Computed values

formula; space group; theory; result
C₁₁H₈HgI₃N₃O; C2/m; r²SCAN+rVV10; "average Hg Bader charge 0.53 e; average C Bader charge 0.36 e; average O Bader charge -1.21 e; average N Bader charge -1.31 e; average H Bader charge 0.14 e; average I Bader charge -0.15 e"
Eu₂PdSi₃; P6/mmm; DFT-r2SCAN; "average Eu Bader charge 1.38 e; average Pd Bader charge -1.07 e; average Si Bader charge -0.56 e"
C₁₃H₁₀N₂O; P2₁; r²SCAN+rVV10; "average C Bader charge 0.18 e; average H Bader charge 0.15 e; average O Bader charge -1.23 e; average N Bader charge -1.32 e"
CsSbO(OH)₄; P-1; DFT-r2SCAN; "average Cs Bader charge 0.90 e; average Sb Bader charge 3.07 e; average O Bader charge -1.29 e; average H Bader charge 0.62 e"
cubic perovskite CsAuCl₃; -; r²SCAN+rVV10; "average Cs Bader charge 0.87 e; average Au Bader charge 0.68 e; average Cl Bader charge -0.52 e"
Ba2Au3InGe4; P-4m2; DFT-r2SCAN; "average Ba Bader charge 1.30 e; average Au Bader charge -0.86 e; average In Bader charge 0.33 e; average Ge Bader charge -0.09 e"
K₂Zn₂O₃; P2₁/c; DFT-r2SCAN; "average K Bader charge 0.81 e; average Zn Bader charge 1.22 e; average O Bader charge -1.35 e"
K₂TeF₆; P31c; DFT-r2SCAN; "average K Bader charge 0.91 e; average Te Bader charge 2.74 e; average F Bader charge -0.76 e"
BaPd₃Si₂; P6/mmm; DFT-r2SCAN; "average Ba Bader charge 1.26 e; average Pd Bader charge -0.67 e; average Si Bader charge 0.38 e"
Ca₂MgPd₄Sn₃; P-4m2; DFT-r2SCAN; "average Ca Bader charge 1.45 e; average Mg Bader charge 1.51 e; average Pd Bader charge -1.12 e; average Sn Bader charge 0.02 e"
Sr₂PtZn₄Ge₃; P-4m2; DFT-r2SCAN; "average Sr Bader charge 1.40 e; average Pt Bader charge -1.07 e; average Zn Bader charge 0.15 e; average Ge Bader charge -0.78 e"
SrZnBi₂; I4/mmm; r²SCAN+rVV10; "average Sr Bader charge 1.38 e; average Zn Bader charge 0.18 e; average Bi Bader charge -0.78 e"